Simulation summary

Q: What does r2SCAN+SOC give for AuCuPd₂Sn₄ (P3̄m1)?
A: The unit cell volume (8 atoms) is 161.9 Å³.